Formula & Symmetry & Case & Theory & Remark & Result \\
\hline
Ag$_{2}$In$_{2}$TeSe$_{3}$ & #5 & $\mathrm{Mg_{In}}$ center & r2SCAN+rVV10 with HSE06 band edges & - & transition level above valence band (0/-1) 0.05 eV; transition level below conduction band (0/-1) 0.88 eV \\
AlTe & #160 & - & r2SCAN+rVV10 & - & shear modulus 16.0 GPa; Young's modulus 39.7 GPa; Poisson ratio 0.24; density 4.10 g/cm³; hydrostatic bulk modulus 21.6 GPa; universal anisotropy index 2.3 \\
half-Heusler TbPtSb & - & $\mathrm{Se_{Sb}}$ center, at the chemical potential limit most favorable to the defect & r2SCAN with HSE06 band edges & further charges may be stable & formation energy with Fermi level in mid gap 1.59 eV \\
MnSbO$_{4}$ & #109 & - & r2SCAN+U & - & energy above hull 13 meV/atom; density 6.08 g/cm³; formation energy with spin-orbit coupling -1.810 eV/atom \\
Pb$_{5}$Ti$_{5}$O$_{14}$ & #1 & $\mathrm{Cl_{O}}$ center, on the 1a site, fractional coordinates 0.42, 0.78, 0.89 & r2SCAN with HSE06 band edges & further charges may be stable & unpaired electrons (charge +1) 0.00; unpaired electrons (charge 0) 1 \\
a-Se-Ge-S (26 at.% Ge and 17 at.% S, balance Se) & - & - & r2SCAN+rVV10 & a learned potential made the glass & harmonic heat capacity (100 K) 0.227 J/(g K); harmonic heat capacity (150 K) 0.279 J/(g K); harmonic heat capacity (200 K) 0.307 J/(g K); harmonic heat capacity (250 K) 0.324 J/(g K); harmonic heat capacity (300 K) 0.334 J/(g K); harmonic heat capacity (400 K) 0.344 J/(g K) \\
Mn$_{3}$RhS$_{6}$ & #148 & - & DFT-r2SCAN & - & shear modulus 32.6 GPa; Young's modulus 83.9 GPa; Poisson ratio 0.29; density 4.37 g/cm³; hydrostatic bulk modulus 65.8 GPa; universal anisotropy index 0.30 \\
Ti$_{3}$Ta & #25 & - & DFT-r2SCAN & - & magnetic moment 0.1 μB/atom \\
BaZnOTe & #186 & - & DFT-HSE06 & - & theoretical least direct gap 3.05 eV; theoretical band gap with spin-orbit coupling 2.77 eV \\
RhPt$_{8}$Al$_{2}$ & #12 & - & DFT-PBEsol & - & bulk modulus 255 GPa \\
TaNb12Sb3 & Pmmm & - & DFT-r2SCAN & - & states at the Fermi level per eV per atom of its element (Ta 5d) 0.36; states at the Fermi level per eV per atom of its element (Nb 4d) 0.59; states at the Fermi level per eV per atom of its element (Sb 5s) 0.015; states at the Fermi level per eV per atom of its element (Sb 5p) 0.062 \\
ZnSiN$_{2}$(010) grown on BAs(110) & - & - & r2SCAN+rVV10 & - & work of separation 1.87 J/m²; shortest distance across 1.46 Å; interface dipole -0.661 eV \\
Pd$_{3}$Ga$_{7}$ & #229 & (110)-oriented surface, Pd-terminated, with Ga beneath & DFT-r2SCAN & - & work function 4.3 eV \\
MnCrO$_{3}$ & #2 & - & r2SCAN+U & - & distance to the next valence band of its spin 0.37 eV \\
Ba$_{2}$InO$_{3}$Br & #129 & - & DFT-r2SCAN & - & field gradient Vzz (In) 3.61 ×10²¹ V/m²; field gradient's asymmetry (In) 0.00; quadrupole coupling size (In) 67.4 MHz; highest NQR line (In) 11.2 MHz; field gradient Vzz (Br) 4.22 ×10²¹ V/m²; field gradient's asymmetry (Br) 0.00 \\
L12 AlCu3 & Pm-3m & - & DFT-r2SCAN & - & lowest optical phonon at the zone centre (negative if imaginary) 166.5 cm⁻¹ \\